First-principles data

crystal; space group; theory; result
Na₂Cd₂TeO₆; C2/m, monoclinic; rev-vdW-DF2; "unit cell volume (Z = 2) 304.7 Å³; volume per atom 13.85 Å³"
AgPt2Se4; P2/m; r2SCAN+rVV10; unit-cell volume (Z = 2) 307.6 Å³
Al₄InGaP₄As₂; Cm, monoclinic; GFN1-xTB (tight binding); "unit cell volume 536.0 Å³; number of formula units Z 2"
BaHfN₂O₈; P-3, trigonal; r²SCAN; "unit cell volume 147.5 Å³; number of atoms in the cell 12; volume per atom 12.30 Å³"
Li4Al3Si3O12Cl; P-43n; r²SCAN; "volume of the unit cell 598.0 Å³; number of atoms in the cell 46"
VMo₃Ni₂B₄; Pmm2, orthorhombic; r²SCAN; "cell volume V 99.90 Å³; number of atoms in the cell 10"
Ag2PdF6; P-31m; r²SCAN; "cell volume V 127.5 Å³; number of atoms in the cell 9; volume per atom 14.17 Å³"
Ba6SrIn2; C2/m; r²SCAN; "unit-cell volume 913.0 Å³; number of atoms in the cell 18"
CdSn₄SeTe₄; I4mm, tetragonal; PET-OMAD-S (machine-learned potential); "unit cell volume 584.1 Å³; number of formula units Z 2; volume per atom 29.21 Å³"
AuCd2GaO4; I-42m; HSE06; "volume of the unit cell 240.5 Å³; number of atoms in the cell 16; volume per atom 15.03 Å³"
U₂Cu₂As₃O; P4/nmm, tetragonal; r²SCAN; "unit-cell volume 279.8 Å³; number of atoms in the cell 16; volume per atom 17.49 Å³"
Ag₃PO₃; R3c, rhombohedral; PBE+D3; "unit cell volume (hexagonal axes) 580.6 Å³; number of atoms in the cell 42"